DFT results

Within DFT-r2SCAN, SmPd2Al3 (space group P6/mmm) is found to have an electron phonon coupling lambda of 0.42, a three lowest branches share of lambda of 29 %, a superconducting temperature without 4f moments of 0.43 K, a superconducting temperature anisotropic without 4f moments of 0.68 K, a superconducting temperature by McMillan's formula without 4f moments of 0.49 K and a superconducting temperature by Allen and Dynes formula without 4f moments of 0.50 K.